Ru$_2$CuAl [P4/mmm] / DFT (r2SCAN) / unit cell volume (Z = 1) 51.62 Å³
Ca$_2$LuPt$_7$P$_3$ [I$\bar{4}$m2] / r²SCAN+SOC / unit cell volume 449.4 Å³ / number of formula units Z 2
Hf4AgZnAl4Ga2 [P-1] / DFT (PBE) / unit cell volume (Z = 1) 208.1 Å³ / volume per atom 17.34 Å³
Gd$_3$Fe$_3$AlGa$_2$ [Amm2] / PET-OMat-S (machine-learned potential) / unit cell volume (18 atoms) 342.9 Å³